Calculations on kieserite-type MgSeO$_4$·H$_2$O with r2SCAN meta-GGA yield an electron density of states mass of 0.55 m_e, an effective density of conduction states at 300 K of 1e+19 per cm³, a distance to the next conduction band of 1.15 eV, a hole mass of 4.2 m_e, a hole density of states mass of 3.7 m_e and an effective density of valence states at 300 K of 1.8e+20 per cm³.
With r2SCAN meta-GGA, we obtain for Zr$_6$NiAl$_2$ (#189) an interband ε2 (3 eV) of 15 and an interband ε2 (5 eV) of 8.8.
Calculations on VRuBe$_4$ (#216) with r2SCAN meta-GGA yield a volume of 9 Å³ per atom.
Calculations on BaNiPdO$_4$ (#74) with r²SCAN+U yield an other spins edge below the valence band top of 0.56 eV and an other spins edge above the conduction band bottom of 0.05 eV.
With r²SCAN+rVV10, we obtain for cubic antiperovskite Na$_3$OCl an energy of formation of -1.7 eV per atom.
With r2SCAN meta-GGA, we obtain for BaInAlTe$_4$ (#23) a density of 5.02 g/cm³, an energy above competing phases of 15 meV/atom and a cohesive energy of 3.46 eV/atom.
Calculations on Sr2IrSi (R3m) with r²SCAN+rVV10 (remark: metallic, and in good metals electrons carry most of the heat) yield a bulk over shear modulus of 3.32, a longitudinal sound speed of 3.09 km/s, a transverse sound speed of 1.43 km/s, a mean sound speed of 1.62 km/s, a Debye temperature of 153 K and a minimum lattice thermal conductivity of 0.34 W/(m K).
With r2SCAN meta-GGA, we obtain for ThBC (#91) a mean interband ε2 from 800 to 2500 nm of 23.